Simulation summary

Q: What does r²SCAN give for Sr₂CdUO₆ [P2₁/c]?
A: The E_form is -2.97 eV/atom.

Task: estimate the RPA@PBEsol result for WMnFeGa [F4̄3m] (remark: doubtful: it includes the strain energy of another functional's geometry).
Answer: E_form -0.09 eV/atom

Task: estimate the r²SCAN result for Sr₂Bi₂O₇ [Imma].
Answer: E_form -1.88 eV/atom

Task: estimate the TM result for L1₂-ordered Pt₃Ag (remark: doubtful: it includes the strain energy of another functional's geometry).
Answer: E_form 0.03 eV/atom

Q: What does r²SCAN give for Ba₂Ag₃Ga₄Al [P4̄m2]?
A: The E_form is -0.33 eV/atom.

Task: estimate the r2SCAN+rVV10 result for C₄H₇InO₅ [Cmcm].
Answer: E_form -0.84 eV/atom

Q: What does r²SCAN give for Ti₅VZn₂ [I4/mmm]?
A: The E_form is -0.09 eV/atom.

Task: estimate the r2SCAN+U result for HgFePuO₆ [P3̄1c].
Answer: E_form -1.59 eV/atom

Q: What does r²SCAN give for La₄MgPd₁₅ [P4/mmm]?
A: The E_form is -0.74 eV/atom.

Q: What does r2SCAN+rVV10 give for FeIn₂Se₃S [P4₁]?
A: The E_form is -0.60 eV/atom.

Q: What does r²SCAN give for ScTi2Cu4 [I4/mmm]?
A: The E_form is -0.17 eV/atom.

Q: What does r²SCAN give for LaCo₆Ge₆ [P6/mmm]?
A: The E_form is -0.11 eV/atom.